Computed values

Calculations on BaMg6Ag4 in P-6m2, hexagonal with DFT (r2SCAN) yield a superconducting gap of 0.075 meV, a London penetration depth of 52 nm, a coherence length of 1000 nm, a Sommerfeld coefficient with phonon enhancement of 24 mJ/(K² mol of formula units), a states of both spins at Fermi level of 0.64 per eV per atom and a plasma energy of 4.6 eV.
With DFT (r2SCAN), we obtain for D019 Ni3Al a colour CIELAB (L*) of 84, a colour CIELAB (a*) of 1, a colour CIELAB (b*) of 5 and a colour CIELAB (C*) of 5.
With DFT (r2SCAN), we obtain for BaMg6Au4 in P-6m2, hexagonal a unscreened plasma energy of free electrons of 4.11 eV, a least unscreened plasma energy over polarisations of 3.12 eV, a lowest plasmon of 8.17 eV, a plasmonic quality −ε1/ε2 at 633 nm of 0.69, a sunlight absorbed by an opaque piece of 27 % and a daylight through a 10 nm film of 29 %.
With DFT (r2SCAN), we obtain for the BaNb2N4 (010) surface in Cc, monoclinic (outermost layer N, subsurface Nb) a calculated gap at face of 2.00 eV.
Calculations on Co(VO)2(PO4)2·4H2O in P-1, triclinic with hybrid DFT (HSE06) yield a calculated band gap of 4.1 eV.
Calculations on TiW5 in Cmmm with DFT (r2SCAN) yield a width of hyperbolic range of 0.00 eV and a mean interband ε2 from 800 to 2500 nm of 39.
With hybrid DFT (HSE06), we obtain for La12CoAuIn4 in P-62m, hexagonal a volume of 32 Å³/atom.
With G0W0@r2SCAN, we obtain for Ag2Sn in P-3m1 a lifetime of electrons at 2 eV by G0W0 of 14.4 fs, an inelastic mean free path of electrons at 2 eV by G0W0 of 18.7 nm, an inelastic mean free path of electrons at 5 eV by G0W0 of 4.6 nm, a lifetime of holes at 2 eV by G0W0 of 11.1 fs and an inelastic mean free path of holes at 2 eV by G0W0 of 11.5 nm.
Calculations on TbBr3 in P63/mmc with r2SCAN+rVV10 yield a hole mass (in the ab plane) of 0.90 m_e and a hole mass (along c) of 9.1 m_e.
With DFT-PBEsol, we obtain for Rb2CaI3Cl in Immm, orthorhombic a mean electronic relative permittivity of 3.097 and a long-wavelength refractive index (mean over directions) of 1.760.
Calculations on Sn6Ge5Pb in P3m1, trigonal with DFT-PBEsol yield a density of states within about 0.4 eV of the Fermi level of 0.218 states/eV per atom.
Calculations on Ba2NiPo3O12 in R-3m, rhombohedral with DFT (r2SCAN) yield a net magnetic moment of 0.0 μB/atom.
With r2SCAN+rVV10, we obtain for Fd-3m LuRh2(110) on Pm-3m LaAlO3(110) a shortest distance across of 2.14 Å and an interface dipole of 0.89 eV.
Calculations on KZn4As2P in P4/mmm, tetragonal with DFT (r2SCAN) yield an electron mass (in the ab plane) of 0.17 m_e.
Calculations on Cs2SnSb2 in Ibam, orthorhombic with r2SCAN+rVV10 yield an energy above hull of 0.0 meV/atom, a cohesive energy of 2.65 eV/atom, a density of 4.49 g/cm³ and a formation energy with spin-orbit coupling of -0.525 eV/atom.
With r2SCAN+U, we obtain for GdMn2O5 in Pbam, orthorhombic (at 600 kelvin) a lattice thermal conductivity of 5.4 W/(m K), an isotopically pure lattice thermal conductivity of 5.5 W/(m K), a lattice thermal conductivity in 100 nm grains of 3.8 W/(m K), a lattice thermal diffusivity of 1.6 mm²/s, an isochoric heat capacity of 3.41 MJ/(m³ K) and a heat capacity weighted anharmonic linewidth percent of frequency of 2.3.
With DFT-PBEsol, we obtain for Au3Sn in Pmmn, orthorhombic a density of states within about 0.2 eV of the Fermi level of 0.254 states/eV per atom, a shear modulus (Hill average) of 18.11 GPa, a Young's modulus (Hill average) of 51.83 GPa, a Poisson's ratio (Hill average) of 0.431, a longitudinal speed of sound in a polycrystal of 3.060 km/s and a transverse speed of sound in a polycrystal of 1.067 km/s.
With r2SCAN+U+rVV10, we obtain for Na2WCl6 in P21/c, monoclinic a distance to the next valence band of its spin of 0.00 eV.
Calculations on BaMn2O3 in Immm with r2SCAN+U yield a distance to the next valence band of its spin of 0.29 eV.
With r2SCAN+rVV10, we obtain for Sb2OF8 in P2/c, monoclinic a mean Bader basin volume (Sb) of 8.8 Å³, a mean Bader basin volume (O) of 15.9 Å³ and a mean Bader basin volume (F) of 14.5 Å³.
Calculations on Ca5MgNi4 in C2/m with DFT (r2SCAN) yield an elastic constant (C44) of 13.8 GPa, an elastic constant (C55) of 20.4 GPa, an elastic constant (C66) of 17.2 GPa, an elastic constant (C15) of 0.0 GPa, an elastic constant (C25) of 3.0 GPa and an elastic constant (C35) of -2.7 GPa.
Calculations on Au5Zn3 in P4/mmm, tetragonal with DFT (r2SCAN) yield a formation energy of -0.2 eV/atom.
Calculations on CaV5O7 in P21/c, monoclinic with r2SCAN+U yield a net magnetic moment of 0.0 μB/atom.
With DFT (r2SCAN), we obtain for ordered Ga0.5Al0.5 in I41/amd, tetragonal a nearest neighbours (Ga–Al) of 2.80 Å.